Calculated properties

GaS (space group R-3m), electrons by PBEsol on HSE06 bands (remark: Along at least one direction, the mobility isn't converged) => m*_cond ∥ a at T = 300 K 0.57 m₀, transport effective mass in the c direction at 300 K 0.43 m₀
chalcopyrite MgSiP2 (space group I-42d), electrons by PBEsol on HSE06 bands => m*_cond ∥ a at T = 300 K 0.34 m₀, transport effective mass in the c direction at 300 K 0.38 m₀